Task: estimate the PBE+D3(BJ) result for BiSb3Se6 in R3m.
Answer: unit-cell volume (hexagonal axes) 799.4 Å³ and number of formula units Z 3

Q: What does r2SCAN give for Na2HgTe2 in I4/mmm?
A: The unit-cell volume (10 atoms) is 367.2 Å³ and the volume per atom is 36.72 Å³.

Task: estimate the SevenNet-0 (machine-learned potential) result for InAlSe3 in P63/mmc.
Answer: unit-cell volume (Z = 2) 249.9 Å³

Task: estimate the r2SCAN result for Ba2PdSi2O7 in P-421m.
Answer: unit-cell volume 385.7 Å³ and number of formula units Z 2

Q: What does PBEsol give for WNb in P2_1/m?
A: The unit-cell volume (Z = 2) is 65.76 Å³.

Q: What does PET-OMat-S (machine-learned potential) give for Chevrel-type LuMo6S8?
A: The unit-cell volume (hexagonal axes) is 805.7 Å³ and the number of atoms in the cell is 45.

Q: What does r2SCAN+SOC give for Sc2SbS in C2/m?
A: The unit-cell volume is 170.2 Å³ and the number of atoms in the cell is 8.

Task: estimate the rVV10 result for TaPt3 in P2_1/m.
Answer: unit-cell volume 262.6 Å³ and number of formula units Z 4

Task: estimate the PBEsol result for Ag2ZnPbTe4 in I-42m.
Answer: unit-cell volume 511.3 Å³ and number of formula units Z 2

Task: estimate the PBEsol result for B2 RhIn.
Answer: unit-cell volume (2 atoms) 32.43 Å³

Q: What does r2SCAN give for CuCm3SnS7 in P6_3?
A: The unit-cell volume (24 atoms) is 534.7 Å³ and the volume per atom is 22.28 Å³.

Task: estimate the r2SCAN+SOC result for AgCuIn2Te4 in I-4.
Answer: unit-cell volume (Z = 2) 514.7 Å³

Q: What does SevenNet-0 (machine-learned potential) give for Sn4Ge2SeTe5 in P3m1?
A: The unit-cell volume (Z = 1) is 369.5 Å³.

Task: estimate the PBEsol result for rock-salt CaS in Fm-3m.
Answer: unit-cell volume 178.3 Å³ and number of formula units Z 4

Q: What does PBEsol give for SrPdGa in P-62m?
A: The unit-cell volume is 193.4 Å³ and the number of formula units Z is 3.

Task: estimate the r2SCAN result for La2YScO6 in P-6m2.
Answer: unit-cell volume 196.8 Å³, number of formula units Z 1 and volume per atom 19.68 Å³

Q: What does PET-OMAD-S (machine-learned potential) give for VAl in Cmmm (remark: doubtful: it relaxed to a cell whose proportions differ from the given one's by over 8%)?
A: The unit-cell volume is 55.33 Å³, the number of formula units Z is 2 and the volume per atom is 13.83 Å³.

Task: estimate the PBEsol result for Ti3VWN5 in R3m.
Answer: unit-cell volume (hexagonal axes, Z = 3) 277.2 Å³ and volume per atom 9.241 Å³

Task: estimate the LDA result for RhIr2Al3 in P4/mmm.
Answer: unit-cell volume 78.60 Å³ and number of formula units Z 1

Q: What does HSE06 give for CsBaAlF6 in P3m1?
A: The unit-cell volume (9 atoms) is 160.0 Å³ and the volume per atom is 17.78 Å³.

Q: What does r2SCAN give for W2CrIr9 in P4/mmm?
A: The unit-cell volume is 172.0 Å³ and the number of atoms in the cell is 12.

Task: estimate the r2SCAN+D3(BJ) result for HfS2O6 in P-3m1 (remark: doubtful: two programs disagree under rev-vdW-DF2).
Answer: unit-cell volume (9 atoms) 129.0 Å³

Task: estimate the LDA result for Mo6SbS8 in R-3.
Answer: unit-cell volume (hexagonal axes) 785.4 Å³ and number of atoms in the cell 45

Q: What does r2SCAN+rVV10 give for tetragonal Bi2Pd?
A: The unit-cell volume is 148.4 Å³ and the number of atoms in the cell is 6.